Q: What does DFT-r2SCAN give for LaPdIn (space group Pnma, no. 62)?
A: The ΔE_hull is 12 meV atom⁻¹, the cohesive energy is 4.35 eV/atom, the density of states at the Fermi energy is 0.50 per eV per atom, the γ_bare is 3.51 mJ/(mol K²) and the calculated density is 8.26 g/cm^3.

Task: estimate the DFT-r2SCAN result for La3MgFe8 (space group R3m, no. 160).
Answer: ΔE_hull 229 meV atom⁻¹, cohesive energy 4.03 eV/atom, density of states at the Fermi energy 0.75 per eV per atom, γ_bare 21.4 mJ/(mol K²) and calculated density 7.20 g/cm^3